DFT results

According to r²SCAN, KHf2Pt2BiSb2 [P3m1] has a ρ_calc of 9.61 g/cm^3 and a cohesive energy (E_coh) of 4.84 eV per atom.

At the HSE06 level, YZrS3 [Pnma] shows a calculated band gap E_g of 0.2 eV.

At the r2SCAN+rVV10 level, Ba2SnTeS5 [Cmc21] shows a plasma frequency ω_p of 2.94 eV, an rms band velocity at the Fermi level of 9.18 ×10⁵ m/s, a product of resistivity and mean free path of 52.5 ×10⁻¹⁶ Ω m², a lowest Drude plasma frequency of 0.18 eV, a maximum plasma energy ħω_p of 5.07 eV and a figure of merit ρλ along the optimal transport axis of 17.7 ×10⁻¹⁶ Ω m².

According to r2SCAN with spin–orbit coupling, Rb3Hg2ZnF9 [P-3m1] has a magnitude of the valence-band spin splitting of 0.00 meV, a valence-band linear Rashba/Dresselhaus spin-splitting coefficient of 0.00 eV Å, a magnitude of the conduction-band spin splitting of 0.00 meV and a k-linear conduction-band spin-splitting coefficient of 0.00 eV Å.

At the r²SCAN level, Ba2MgAu4Ge3 [P-4m2] shows a formation energy per atom of -0.6 eV per atom.

According to r²SCAN, Cu2SiSe2S [Cmc21] has a refractive index n_a (E ∥ a) of 3.003, a refractive index for light polarized along the b axis of 2.895 and a refractive index for light polarized along the c axis of 3.097.

At the r²SCAN level, BaSrNi2 [Amm2] shows an average Ba Bader charge of 0.98 e, an average Sr Bader charge of 1.19 e and an average Ni Bader charge of -1.09 e.

At the r²SCAN level, Ti3Si4 [Cmcm] shows an elastic stiffness constant C44 of 52.2 GPa, an elastic stiffness constant C55 of 121 GPa and an elastic stiffness constant C66 of 107 GPa.

According to r²SCAN, L12 TaCo3 has a ρ_calc of 12.54 g/cm^3 and an electronic DOS g(E_F) of 0.67 per eV per atom. Experimentally, it has a density of 12.25 g/cm³ (α, Cu3Au type, X-ray density, metastable phase, X-ray diffraction).

According to r2SCAN+rVV10, C2H6Zn [P21/c] has an electron m* at 4° relative to [10−1] of 0.89 m₀, a conduction-band effective mass along b of 0.98 m₀ and an electron m* at 8° relative to [101] of 2.2 m₀.

According to HSE06, Rb2RhU3O12 [R-3m] has a magnitude of the largest Rh magnetic moment within atomic spheres of 0.57 μ_B.

According to r²SCAN, HgSn2 [P6/mmm] (treated as non-magnetic) has a formation energy per atom of 0.1 eV per atom.

At the PBEsol level, stannite Cu2HgSiTe4 [I-42m] shows a volume of 27 Å^3/atom.

At the r2SCAN+rVV10 level, Ag6AsCl12 [R-3] shows an electric field gradient (EFG) V_zz at silver nuclei of -3.70 ×10²¹ V/m², a quadrupole asymmetry parameter for silver of 0.76, an electric field gradient (EFG) V_zz at arsenic nuclei of 0.99 ×10²¹ V/m², a quadrupole asymmetry parameter for arsenic of 0.00, a magnitude of C_Q(As) of 7.42 MHz and a highest As NQR frequency of 3.71 MHz.

According to r2SCAN with HSE06 band edges, a nitrogen atom occupying a selenium lattice site in Cu2SiSe3 [Cc] (4a site at x = 0.39, y = 0.08, z = 0.14, growth conditions giving the lowest defect formation energy) has an E_form at the VBM (q = 0) of 2.50 eV and an E_form at the VBM (q = -1) of 2.55 eV.

At the r²SCAN level, BiPd3O6 [Cmmm] shows a volume of 12 Å^3/atom.